formula, symmetry, case, functional, remark, result
As3 Ga4 P1, "P-43m, cubic", P-on-Ga antisite defect, DD-RSH-CAM, -, ε(2+/+) − Ev 0.86 eV; Ec − ε(2+/+) 0.95 eV; ε(+/0) − Ev 1.08 eV; Ec − ε(+/0) 0.74 eV; ε(0/−) − Ev 1.80 eV; Ec − ε(0/−) 0.02 eV
Al1 In3 N4, "Cm, monoclinic", "Fe dopant on an In site, 2a site at (0, 0, 0)", hybrid DFT (HSE06), -, ε(+/0) − Ev 0.08 eV; Ec − ε(+/0) 1.33 eV
stannite CuZn2GaS4, -, Zn vacancy, hybrid DFT (HSE06), further charges may be stable, ε(−/2−) − Ev 0.79 eV; Ec − ε(−/2−) 1.84 eV
wurtzite-stannite Cu2ZnGeS4, Pmn21, Cr on Zn's site, r²SCAN with HSE06 band edges, -, ε(+/0) − Ev 0.61 eV; Ec − ε(+/0) 1.16 eV; ε(0/−) − Ev 1.42 eV; Ec − ε(0/−) 0.35 eV
Cu3 Ga1 In2 Se6, "C2, monoclinic", H in an interstitial position, hybrid DFT (HSE06), further charges may be stable, ε(+/−) − Ev 0.92 eV; Ec − ε(+/−) 0.03 eV
Cl2 Hg2 O2 Sr1, "P21/c, monoclinic", "Hg vacancy, 4e site (0.4, 0.67, 0.37)", r²SCAN with HSE06 band edges, -, ε(2+/+) − Ev 0.83 eV; Ec − ε(2+/+) 2.25 eV; ε(−/2−) − Ev 1.90 eV; Ec − ε(−/2−) 1.18 eV
hafnon (hafnium orthosilicate), -, La dopant on a Hf site next to a F dopant on an O site, PBE0, the host may rearrange around F_O–La_Hf(-2), ε(0/2−) − Ev 6.21 eV
alpha-La2WO6, -, O self-interstitial, r²SCAN with HSE06 band edges, further charges may be stable, ε(+/0) − Ev 1.40 eV; Ec − ε(+/0) 2.94 eV
β-tellurium trioxide, -, Cu in an interstitial position, r²SCAN with HSE06 band edges, further charges may be stable, ε(3+/2+) − Ev 1.26 eV; Ec − ε(3+/2+) 1.67 eV; ε(2+/+) − Ev 2.44 eV
K3 O3 S1 V1, "P21/m, monoclinic", "S-on-O antisite defect, 2e site (0.69, 0.25, 0.52)", DD-RSH-CAM, -, ε(2+/0) − Ev 1.60 eV; Ec − ε(2+/0) 4.81 eV
Bi1 Mg2 O6 P1, "Pnma, orthorhombic", "Mg vacancy, on the 4c site with fractional coordinates (0.41, 0.25, 0.8)", r²SCAN with HSE06 band edges, further charges may be stable, ε(−/2−) − Ev 1.87 eV; Ec − ε(−/2−) 3.21 eV
N2 O3 Zr3, "Cmcm, orthorhombic", "Al dopant on a Zr site, on the 4c site with fractional coordinates (0, 0.19, 0.25)", hybrid DFT (HSE06), further charges may be stable, ε(0/−) − Ev 0.59 eV; Ec − ε(0/−) 3.49 eV
beta-niobium oxynitride, -, C dopant on an O site, r²SCAN with HSE06 band edges, further charges may be stable, ε(2+/+) − Ev 1.93 eV; Ec − ε(2+/+) 0.84 eV; ε(+/2−) − Ev 1.97 eV; Ec − ε(+/2−) 0.79 eV
c-indium(III) oxide, -, In vacancy next to a Ti dopant on an In site, DFT (r2SCAN), the host may rearrange around Ti_In–v_In(+2); the host may rearrange around Ti_In–v_In(+1), ε(2+/+) − Ev -0.04 eV
Cd1 Se8 Zn7, "F-43m, cubic", "Se vacancy, 16e site (0.87, 0.87, 0.87)", DD-RSH-CAM, further charges may be stable, ε(2+/0) − Ev 1.50 eV; Ec − ε(2+/0) 1.33 eV
Ba1 Mo4 O16 P2, "I-42m, tetragonal", Y dopant on a Ba site, r²SCAN with HSE06 band edges, further charges may be stable, ε(+/0) − Ev 1.64 eV; Ec − ε(+/0) 1.57 eV
Al3 As4 In1, "P-43m, cubic", H in an interstitial position, hybrid DFT (HSE06), -, ε(+/−) − Ev 1.04 eV; Ec − ε(+/−) 1.13 eV
NASICON-type NaHf2(AsO4)3, -, Si dopant on an As site, hybrid DFT (HSE06), further charges may be stable, ε(0/−) − Ev 1.08 eV; Ec − ε(0/−) 5.12 eV
distorted perovskite strontium hafnium sulfide, -, "S vacancy, on the 4c site with fractional coordinates (0.48, 0.25, 0.59)", DD-RSH-CAM, further charges may be stable, ε(2+/+) − Ev 2.57 eV; Ec − ε(2+/+) 0.02 eV; ε(+/0) − Ev 2.59 eV; Ec − ε(+/0) 0.00 eV
B1 Rb1 Se3, "P21/c, monoclinic", "P dopant on a Se site, 4e site (0.44, 0.68, 0.68)", r²SCAN+rVV10 with HSE06 band edges, -, ε(+/0) − Ev 0.53 eV; Ec − ε(+/0) 1.97 eV; ε(0/−) − Ev 0.86 eV; Ec − ε(0/−) 1.64 eV
calcium titanium silicate, "C2/c, monoclinic", Nb dopant on a Ti site, r²SCAN with HSE06 band edges, further charges may be stable, ε(+/0) − Ev 3.79 eV
Au3 S3 Sb1, "R3c, rhombohedral", P dopant on a S site, r²SCAN with HSE06 band edges, -, ε(+/0) − Ev 0.44 eV; Ec − ε(+/0) 1.57 eV; ε(0/−) − Ev 1.02 eV; Ec − ε(0/−) 0.99 eV
fluorite calcium fluoride, -, Ca vacancy next to a La dopant on a Ca site, PBE0, -, ε(0/−) − Ev 1.87 eV
chalcopyrite CdGeP2, I-42d, Sb on Ge's site, hybrid DFT (HSE06), -, ε(+/0) − Ev 1.54 eV; Ec − ε(+/0) 0.13 eV; ε(0/−) − Ev 1.60 eV; Ec − ε(0/−) 0.07 eV